r2SCAN+rVV10 gives CsH2ICl8 (space group P-1) an electron effective mass along a direction 5° from [1−10] of 0.72 m₀, an electron effective mass along a direction 6° from [110] of 3.7 m₀ and an electron effective mass at 4° from c* of 16 m₀.